- tetragonal Y₈InSe₄ in No. 87: r2SCAN+rVV10 unit cell volume 706.9 Å³, number of formula units Z 2